First-principles data

Np3Cs4Si4O17 (C2/m)
functional: r2SCAN+U
heat of formation: -3.04 eV atom⁻¹

Al2Ga2Se3S (P3m1)
functional: PET-OMAD-S+D3(BJ) (machine-learned potential)
mean atomic volume: 22.4 A^3/atom

Zn4As2Br3 (Pa-3)
functional: DFT-HSE06
theoretical minimum direct band gap: 2.65 eV

Al3NiCuIrZr3 (P-6)
functional: DFT-HSE06
theoretical energy band gap: 0.00 eV

YRu2Ge2 (I4/mmm)
functional: DFT-r2SCAN
interband contribution to ε2 at 3 eV: 9.2
interband contribution to ε2 at 5 eV: 8.2

Ca3Hf2ZrN6 (C2/m)
functional: DFT-r2SCAN
band center of the strongest IR absorption: 248 1/cm
integrated intensity of the strongest infrared absorption band: 6645 km/mol
total infrared intensity: 23885 km/mol
max. polar LO freq.: 614 1/cm

(100)-oriented Mo4W4Ta surface (I4/mmm), slab thickness = 9.5 Å
functional: DFT-r2SCAN
remark: doubtful
density of states N(E) averaged over approximately EF ± 0.2 eV: 0.756 states/eV per atom

Ba6GaSi2 (Immm)
functional: DFT-r2SCAN
number of interstitial electrons per formula unit: 0.22

Al2CuRu (P4/mmm)
functional: DFT-r2SCAN
interband contribution to ε2 at 0.5 eV: 54
interband contribution to ε2 at 0.75 eV: 25
interband contribution to ε2 at 1 eV: 21
interband contribution to ε2 at 1.25 eV: 17
interband contribution to ε2 at 1.5 eV: 14
interband contribution to ε2 at 2 eV: 9.7

C6H5N3 (P21/m)
functional: r2SCAN+rVV10
heat of formation: 0.12 eV atom⁻¹

Ag2In2Se3S (C2), Sr on Ag's site, in the growth that favours it most
functional: r2SCAN+rVV10 with HSE06 band edges
defect formation energy of the +1 charge state for EF at the valence band edge: 0.55 eV
defect formation energy of the 0 charge state for EF at the valence band edge: 1.70 eV

Zr3Co–a-SiO2 interface
functional: r2SCAN with HSE06 band edges
remark: a learned potential made the glass; doubtful
p-type barrier height: 5.65 eV

scandium tantalate (P2_1/c)
functional: r2SCAN shifted to the HSE06 gap
photon energy hν at the 1 per micron onset of direct absorption: 4.76 eV
theoretical energy difference ΔE (absorption onset minus band gap): 0.55 eV
photon energy hν at the 10 per micron onset of direct absorption: 5.39 eV
optical absorption coefficient for vertical transitions at a wavelength of 589 nm: 0.00 per μm
ideal solar conversion efficiency of a 0.5 micron thick PV cell without phonon-assisted absorption: 0.0 %

C8H8BF2LiN2O4 (P21/m), holes
functional: r2SCAN with spin–orbit coupling
remark: The holes are so heavy that they may hop rather than move in bands, which the calculation assumes
900 K Seebeck coefficient when doped to 1e+18 carriers per cubic centimeter: 775 μV/K
900 K Seebeck coefficient when doped to 1e+19 carriers per cubic centimeter: 577 μV/K
900 K Seebeck coefficient when doped to 1e+20 carriers per cubic centimeter: 378 μV/K
900 K Seebeck coefficient when doped to 1e+21 carriers per cubic centimeter: 169 μV/K

C20H24N2O6S2 (P-1)
functional: r2SCAN+rVV10
elastic stiffness constant C44: 9.0 GPa
elastic stiffness constant C55: 6.1 GPa
elastic stiffness constant C66: 8.4 GPa
elastic stiffness constant C14: -1.2 GPa
elastic stiffness constant C15: -2.5 GPa
elastic stiffness constant C16: 1.9 GPa

Zn3Mg2Sr (Cmmm)
functional: a learned potential, harmonic, on a structure that the potential relaxed and DFT didn't
lowest Γ-point optical phonon frequency from a machine-learned potential (negative if imaginary): 56 1/cm
ω_max(Γ) (MLIP, no LO-TO splitting): 272 1/cm
lowest vibrational wavenumber among modes that double the unit cell (machine-learned force field, negative when imaginary): 47 1/cm
largest imaginary phonon frequency from a machine-learning potential (given as negative, 0 if none): 0 1/cm
highest phonon frequency from a machine-learned interatomic potential: 285 1/cm
⟨ωph⟩ (ML potential): 134 1/cm

Ba3NaSbO6 (R-3c), at a temperature of 300 K
functional: DFT-r2SCAN
single-grain lattice thermal conductivity κl (a axis, 100 nm grain): 2.4 W m⁻¹ K⁻¹
κL ∥ b (within one 100 nm grain): 2.4 W m⁻¹ K⁻¹
intragrain lattice thermal conductivity along c for a grain size of 100 nm: 3.1 W m⁻¹ K⁻¹

KDy(SO4)2·H2O (P2_1/c)
functional: DFT-r2SCAN
me* at 6° from c: 0.63 m_e
electron effective mass along b: 0.64 m_e
effective mass of conduction electrons along a direction inclined 6° to the reciprocal lattice vector a*: 0.67 m_e

Zr(0001) on top of Ho(0001)
functional: r2SCAN+rVV10
work of separation: 2.91 J/m^2
minimum interfacial distance: 3.02 Å
contact potential difference Φ(film) − Φ(substrate): 1.06 eV

(001)-oriented Bi3AsS6 surface (P2_1/m), terminated by S over Bi and, on the other side, terminated by S over Bi and S
functional: r2SCAN+rVV10
γ_avg: 0.32 J/m^2
directionally averaged mean tensile surface stress f: 0.3 N/m

AgBiMgCl6 (P-31c)
functional: r2SCAN+rVV10
magnitude of CQ(Cl): 18.8 MHz
Cl NQR frequency ν_NQR (highest line): 10.1 MHz

C15H11Cl2NOS (P-1)
functional: r2SCAN+rVV10
energy separation between the two highest valence bands: 0.00 eV

Sn4ZnIr3La2 (P-4m2)
functional: DFT-r2SCAN
ρλ product along the least favorable axis: 45.5 ×10⁻¹⁶ Ω m²

SnBeAg2Se4 (I-4)
functional: DFT-r2SCAN
powder SHG coefficient: 85.2 pm/V
largest second-harmonic generation d coefficient for all-parallel polarisations: 116 pm/V
Miller coefficient: 0.221 pm/V